Simulation summary

β-Ga₂O₃(001) covered by Tl; r²SCAN with HSE06 band edges (remark: this method failed its lab check); n-type Schottky barrier height 0.78 eV; p-type Schottky barrier height 3.40 eV
zinc beryllium telluride ZnBe₃Te₄ (No. 215), negative charge carriers (e⁻); r²SCAN + spin-orbit coupling; thermoelectric power (TEP) at 900 K with doping of 1e+18 per cubic centimetre -643 μV K⁻¹; thermoelectric power (TEP) at 900 K with doping of 1e+19 per cubic centimetre -448 μV K⁻¹; thermoelectric power (TEP) at 900 K with doping of 1e+20 per cubic centimetre -273 μV K⁻¹; thermoelectric power (TEP) at 900 K with doping of 1e+21 per cubic centimetre -125 μV K⁻¹
NbHf5C6 (P-3m1); PET-OMAD-S (machine-learned potential); lowest optical phonon frequency at Γ (imaginary shown as negative) 71.99 1/cm
K2LiCu2Cl6 (C2/m); r²SCAN+U+rVV10; dNN(Cu–Cl) 2.18 Å; dNN(Li–Cl) 2.52 Å; dNN(K–Cl) 3.11 Å
Al₃Sr₃Ge₂SbO₁₄ (No. 150), vacant antimony site (Va(Sb)); HSE (remark: further charges may be stable); ε(5−/4−) − Ev 3.67 eV; Ec − ε(5−/4−) 1.80 eV
LaY5Al4 (P4/mmm), neutral La vacancy, 40-atom cell; HSE; electronic DOS in a window of about ±0.4 eV centered on the Fermi energy 0.525 states/eV per atom
ordered In₀.₅Al₀.₅S (No. 15), negative charge carriers (e⁻); HSE06 + spin-orbit coupling; highest power factor normalised by the relaxation time at 300 K 3.2 ×10¹⁰ W/(m K² s); highest power factor normalised by the relaxation time at 600 K 9.6 ×10¹⁰ W/(m K² s); highest power factor normalised by the relaxation time at 900 K 19 ×10¹⁰ W/(m K² s)
intermetallic CrMoMn₂Rh₁₂ (No. 139); PBEsol+DMFT; largest screened d-shell local moment in the paramagnetic phase 3.664 Bohr magnetons; max. instantaneous d moment 3.825 Bohr magnetons
lithium bismuth oxide Li₃BiO₄ (No. 217); PET-OMAD-S (machine-learned potential); average volume per atom 10.2 A^3/atom
aluminum gallium silicide Al₈GaSi (No. 1); PET-OMAD-S (machine-learned potential) (remark: doubtful); formation energy per atom 0.04 eV per atom
GaAgSiS₄ (No. 82); r²SCAN; root-mean-square displacement of sulfur along the c axis at 298 K 0.121 Å; rms displacement of S perpendicular to c at 298 K 0.107 Å
amorphous Ge–As–Te (36 at.% Ge, 30 at.% As and 34 at.% Te); r²SCAN+rVV10 (remark: a learned potential made the glass; this method failed its lab check; its conductivities tend to be low); Allen-Feldman thermal conductivity at 300 K 0.162 W/mK; thermal diffusivity a (T = 300 K) 0.118 mm²/s
intermetallic LaAgPb₂ (No. 123); r²SCAN; calculated VBM–CBM gap 0.00 eV
KNaBaGa2O2N2 (P2/m); r²SCAN; average volume per atom 15.0 A^3/atom
intermetallic NbPd₁₄Ag (No. 123), substitutional iron on the palladium site (Fe(Pd)) (site 1 of 5), 1/28 substitution; r²SCAN; unit cell dimension a 5.601 Å; lattice constant c 7.699 Å; avg. dopant–NN distance (12 neighbors) 2.737 Å; volumetric strain based on volume per atom -0.433 %
Mg2AgIn (P4/mmm), neutral Mg vacancy, Mg-rich; r²SCAN; E_form 0.71 eV
ordered La₂YSn₀.₅Si₀.₅C (No. 139); LAK; electronic DOS in a window of about ±0.4 eV centered on the Fermi energy 0.501 states/eV per atom
HgAs₂O₆ (No. 162), evaluated at temperature T = 300 K; r²SCAN; lattice thermal conductivity 8.7 W/mK; lattice thermal conductivity κ_pure of isotopically pure material 8.7 W/mK; lattice thermal conductivity including grain-boundary scattering (100 nm grains) 6.9 W/mK; lattice thermal diffusivity 3.4 mm²/s; heat capacity at constant volume (Cv) 2.55 MJ/(m³ K); heat-capacity-weighted anharmonic phonon linewidth as a percentage of frequency 1.1
Fm-3m Yb(100) on P21/m HfS3(001); r²SCAN+rVV10 (remark: this method failed a lab check: work of separation); separation work 2.22 J/m²
P-43m Cu3NbS4(110) on P42/mnm MgF2(100); r²SCAN+rVV10; shortest interatomic distance across the interface 2.00 Å
alpha-aluminum oxide (No. 167), substitutional carbon on the oxygen site complexed with substitutional carbon on the oxygen site (C(O)–C(O)); HSE (remark: C_O–C_O(+6) may not be converged; a level of C_O–C_O may be missing); metastable ε(5+/6+) − Ev 1.42 eV; metastable Ec − ε(5+/6+) 6.69 eV
lanthanum yttrium oxide LaY₁₅O₂₄ (No. 5); r²SCAN; highest linear electro-optical (Pockels) coefficient 0.20 pm/V; maximum n³r 1.49 pm/V; maximum n³r/ε with ε along the applied field 0.11 pm/V
germanium carbide (No. 166); r²SCAN+rVV10; net magnetic moment μ 0.00 μB per atom
thallium strontium indium oxide TlSrInO₄ (No. 11); HSE; calculated VBM–CBM gap 2.13 eV
Th2IrI2 (C2/m); r²SCAN+rVV10; plasma frequency ωp 2.32 eV; square root of the mean-square Fermi velocity 3.60 ×10⁵ m/s; interconnect figure of merit ρλ 33.6 ×10⁻¹⁶ Ω m²; lowest free-carrier plasma energy 0.54 eV; max. plasma freq. 3.12 eV; resistivity × MFP along the best axis 18.4 ×10⁻¹⁶ Ω m²
iron cobalt aluminum silicide Fe₃CoAlSi₃ (No. 146); r²SCAN; formation energy per atom -0.32 eV per atom
bismuth ruthenium fluoride BiRuF₆ (No. 148); r²SCAN and HSE06; ωLO,max 584 1/cm
neodymium aluminum germanide NdAl₂Ge₂ (No. 164); r²SCAN; unscreened plasma energy of the conduction electrons 4.57 eV; lowest unscreened intraband plasma energy over electric-field directions 1.97 eV; lowest bulk plasmon energy 14.91 eV; interband transition threshold 0.45 eV; opaque-surface solar absorptance α_sol 49 %; visible transmittance T_vis at a film thickness of 10 nm 27 %
barium magnesium hafnium sulfide Ba₂MgHfS₅ (No. 36); r²SCAN+rVV10; K/μ 1.82; vl 4.21 km s⁻¹; transverse wave speed cT 2.37 km s⁻¹; mean acoustic wave velocity 2.64 km s⁻¹; θD 268 K; κph,min 0.58 W/mK
ordered Ga₀.₅Al₀.₅N (No. 156); derived from HSE06 and from an estimate of the branch point (r²SCAN+rVV10); shifted BPE referenced to the bottom of the conduction band -1.572 eV
ω-titanium, under uniaxial strain of -0.75% in the [0001] direction; MEAM (force field) (remark: without LO-TO splitting); highest phonon wavenumber at q = 0 (without LO–TO splitting) 253 1/cm
zinc tin nitride Zn₂SnN₃ (No. 36); G0W0 from r²SCAN; quasiparticle band narrowing at the Fermi energy (G₀W₀ on top of r²SCAN) 3 %; G0W0 occupied bandwidth (r2SCAN starting point) 7.39 eV; Z(EF) from r2SCAN-based G0W0 0.59